Calculated properties

When Ba$_2$InTiS$_5$ (Cmc2$_1$) is calculated with r2SCAN+rVV10, the shear modulus is 28.4 GPa, the Young's modulus is 71.5 GPa, the negative ratio of transverse to axial strain is 0.26, the D$_{calc}$ is 4.41 g cm⁻³, the bulk modulus of elasticity is 48.4 GPa and the universal anisotropy is 0.22.